Simulation summary

CaCe3Se2S2 (Cmmm), 1 + 1 superlattice | r²SCAN | largest local spin magnetic moment μ_spin 0.872 μ_B
hexagonal close-packed Xe | the Bethe-Salpeter equation (on r2SCAN's bands) | BSE-calculated electron–hole binding energy of the lowest-lying spin-singlet exciton 1.188 eV | f_osc (first bright exciton, optimal polarization) 17.7 per nm³ | first bright exciton's total oscillator strength 5.91 per nm³ | E(first non-dark singlet) − E(S_1) 0.000 meV | energy offset ΔE of the lowest optically bright exciton from the lowest singlet state 0.000 meV [observed: Xe (solid, Fm-3m): exciton binding energy 1 eV (single crystal, n=1 Frenkel exciton)]
C5H7N3O4 (P-1) | r2SCAN+rVV10 shifted to the HSE06 gap | photon energy at which the direct absorption coefficient reaches 1 μm⁻¹ 4.51 eV | computed optical absorption onset relative to E_g 0.06 eV | photon energy at which the direct absorption coefficient reaches 10 μm⁻¹ 4.67 eV | linear absorption coefficient (direct transitions, 589 nm) 0.00 per μm | limiting efficiency of a 0.5-micrometre-thick solar cell based on the direct absorption spectrum 0.0 %
LiAsF6 (R-3), antisite As on the Li sublattice | r2SCAN with HSE06 band edges (remark: further charges may be stable) | 0–0 transition energy for hole capture starting from charge state 0 4.42 eV | lattice reorganization energy λ (h⁺ capture, initial q = 0) 2.07 eV | ⟨ħω⟩ (h⁺ capture, initial q = 0) 44 meV | classical nonradiative hole-trapping barrier (defect charge 0 before capture) 0.67 eV | luminescence band maximum for radiative capture of a hole by the defect with charge 0 2.35 eV | spectral width of the emission at T = 300 K (h⁺ capture, initial q = 0) 0.85 eV
HfZnGa6 (P4/mmm) | SG4 | density of states N(E) averaged over approximately E_F ± 0.4 eV 0.392 states/eV per atom
HfO2 (Pca21), pair made of a Sr dopant on a Hf site and an O vacancy | PBE0 (remark: the host may rearrange around Sr_Hf–v_O(+2)) | metastable (+/2+) double donor level above the valence band 1.06 eV
ZrW2Si6 (C222) | PET-MAD-S 1.6 (machine-learned potential) (remark: without LO-TO splitting) | highest Γ-point phonon frequency 432 1/cm
ScZr2Fe9 (R-3m) | r²SCAN | (ρλ)_max (worst transport axis) 30.8 ×10⁻¹⁶ Ω m² | spin polarisation of the current 14 %
Sr2RhAu3Ga4 (P-4m2) | r²SCAN | volume-specific absorption cross-section σ_abs/V of a small sphere in H₂O (400–700 nm) 24 μm²/μm³ | volume-specific absorption cross-section σ_abs/V of a small sphere in H₂O (700–1350 nm) 4.4 μm²/μm³
SrIn2S4 (Cccm), at 600 K | r2SCAN+rVV10 | phonon thermal conductivity (κ_ph) 1.4 W m-1 K-1 | lattice thermal conductivity without isotope scattering 1.4 W m-1 K-1 | lattice thermal conductivity at a crystallite size of 100 nm 1.1 W m-1 K-1 | phonon thermal diffusivity 0.87 mm²/s | volumetric heat capacity at constant volume 1.58 MJ/(m³ K) | heat-capacity-weighted mean anharmonic linewidth relative to frequency (%) 5.3
YAl2Sn (P4/mmm) | r²SCAN | width of the hyperbolic region 0.00 eV | average interband contribution to Im(ε) in the 800–2500 nm range 32
Ti2Ta3B6 (Cmmm) | r²SCAN | atomic volume 10.4 Å^3/atom